a-Al0.42Ba0.34B0.24OxNy (N/(N+O) = 0.11) by r2SCAN+rVV10 (remark: a learned potential made the glass) => mean Born effective charge (BEC) on aluminum atoms 2.52 e, mean Born effective charge (BEC) on boron atoms 1.90 e, mean Born effective charge (BEC) on barium atoms 2.63 e, mean Born effective charge (BEC) on nitrogen atoms -2.10 e, mean Born effective charge (BEC) on oxygen atoms -1.89 e
Al2GaPSb2 (Cm), Se_P, 1 in 6 by HSE06 => calculated widest DOS gap near the Fermi level EF 1.248 eV, calculated energy separation between the highest filled and lowest empty states 0.000 eV
SrCuPO4F (P2_12_12_1) by r2SCAN+U => calculated energy band gap 2.23 eV
V8BaO16 (P-1) by r2SCAN+U => me* 8.40 m_0
Ba3CaGe2 (Ibam), electrons by HSE06 + spin-orbit coupling => thermoelectric power at 900 K and a carrier density of 1e+18 cm⁻³ -99 uV/K, thermoelectric power at 900 K and a carrier density of 1e+19 cm⁻³ -217 uV/K, thermoelectric power at 900 K and a carrier density of 1e+20 cm⁻³ -156 uV/K, thermoelectric power at 900 K and a carrier density of 1e+21 cm⁻³ -94 uV/K
CsCmTe2 (P6_3/mmc) by r2SCAN+rVV10 => enthalpy of formation -1.58 eV atom⁻¹
AuGe2SiP4 (Fmm2) by r²SCAN => unscreened plasma frequency 3.44 eV, √⟨v_F²⟩ 7.19 ×10⁵ m/s, interconnect figure of merit ρλ 32.1 ×10⁻¹⁶ Ω m², min. plasma freq. 1.45 eV, highest plasma frequency ωp in any direction 5.51 eV, ρ × λ (best axis) 13.3 ×10⁻¹⁶ Ω m²
Al2PbTe4 (P4/nbm) by r2SCAN+rVV10 => E_above_hull 15 meV per atom, cohesion energy 3.46 eV atom⁻¹, mass density 5.72 g/cm³, E_form (SOC) -0.472 eV atom⁻¹
Cs2CoNbS4 (P-1) by r2SCAN+rVV10 => conduction-band density-of-states effective mass 2.9 m_0, electron effective density of states (Nc) at 300 K 1.2e+20 cm^-3, gap to the next-higher conduction band in the same spin channel 0.00 eV, energy of the opposite-spin conduction band minimum above the CBM 0.45 eV, hole effective mass 4.4 m_0, DOS effective mass m*_DOS (holes) 4.3 m_0
KNb0.5Sb0.5O3–SrSnO3 heterointerface, pseudomorphic on KNbO3(001) by a dielectric-dependent hybrid + spin-orbit coupling (remark: this method failed a lab check: barrier for electrons) => band offset CBM(second layer) − CBM(first layer) -0.201 eV
GaIn2Ru2 (P4/mbm) by r²SCAN => compression modulus 152 GPa
Cu2ZnSnTe3Se (Cm), holes by HSE06 + spin-orbit coupling => max. power factor/τ (Seebeck magnitude ≥ 100 μV/K, T = 300 K) 3.9 ×10¹⁰ W/(m K² s), max. power factor/τ (Seebeck magnitude ≥ 100 μV/K, T = 600 K) 17 ×10¹⁰ W/(m K² s), max. power factor/τ (Seebeck magnitude ≥ 100 μV/K, T = 900 K) 39 ×10¹⁰ W/(m K² s)
Sr2BN2F (Pnma), N_F by r2SCAN with HSE06 band edges (remark: further charges may be stable) => ZPL energy for electron capture by the +1 charge state 2.45 eV
Ca4AsNTe (Cmcm) by r2SCAN+rVV10 => effective mass of electrons along the crystallographic a axis 0.26 m_0, electron effective mass along [001] 0.27 m_0, electron m* (∥ b) 1.0 m_0
La2RhAl (Amm2) by r²SCAN => Vzz(Rh) 7.31 ×10²¹ V/m², asymmetry parameter of the electric field gradient at Rh 0.15, Vzz(Al) -0.98 ×10²¹ V/m², asymmetry parameter of the electric field gradient at Al 0.61, Al quadrupolar coupling constant CQ (absolute value) 3.49 MHz, maximum aluminum nuclear quadrupole resonance (NQR) frequency 0.986 MHz
AgRb2BrF3 (Amm2) by HSE06 => calculated energy band gap 1.80 eV